## GaVO$_4$ (space group Cmcm), temperature: 300, mass of: Ga, mass: 52.0
Boltzmann equation in r2SCAN+U, with Ga's mass set to 52 results
orientation-averaged phonon thermal conductivity at 300 K from the Boltzmann transport equation using r²SCAN+U and a modified mass for one element: 13.59 W/mK
maximum directional κ$_{lat}$ at T = 300 K from the phonon BTE with r²SCAN+U force constants and an artificial mass for one element: 16.48 W/mK
κ$_{lat}$ along the lowest-conductivity axis (T = 300 K, BTE, r²SCAN+U, mass of one atomic species changed): 11.72 W/mK
lattice thermal conductivity anisotropy ratio κ$_{max}$/κ$_{min}$ at 300 K (BTE, r2SCAN+U, one element's mass changed): 1.41
average isotopically pure lattice thermal conductivity at 300 K (BTE, r2SCAN+U, atomic mass of one element modified): 13.65 W/mK
r2SCAN+U BTE mode-averaged phonon linewidth normalized by frequency at 300 K with mass substitution on one element: 1.52 %